Computed values

Within PBEsol+DMFT, CdMoN2 (P63mc, no. 186) (-1.5% uniaxial strain along [0001]) is found to have a Sommerfeld coefficient of 1.008 mJ/(mol K²).
Within PBEsol+DMFT, Fe3Hf2Mn (R-3m, no. 166) is found to have a Sommerfeld coefficient of 51.006 mJ/(mol K²).